Q: What does r2SCANh give for AlGa3P4 (P-43m)?
A: The magnetic moment per formula unit is 0.00 μB.

Q: What does DFT-PBEsol give for Pt3Bi2S2 (I213)?
A: The magnetic moment per formula unit is 0.00 μB.

Task: estimate the DFT-r2SCAN result for CsCuMgS2 (Cmme).
Answer: magnetic moment per formula unit 0.00 μB

Q: What does DFT-r2SCAN give for CsIr3Te8 (P-1)?
A: The magnetic moment per formula unit is 0.00 μB.

Task: estimate the DFT-r2SCAN result for HfNb8O48Pb16Ti3Zn4 (Cm).
Answer: magnetic moment per formula unit 0.00 μB

Task: estimate the DFT-PBEsol result for BaY3Pt4 (Pmmn).
Answer: magnetic moment per formula unit 0.00 μB

Task: estimate the r2SCAN+U result for BCoO5Ru (P4/nmm).
Answer: magnetic moment per formula unit 0.00 μB

Task: estimate the DFT-PBE result for CClLuN2 (Cccm).
Answer: magnetic moment per formula unit 0.00 μB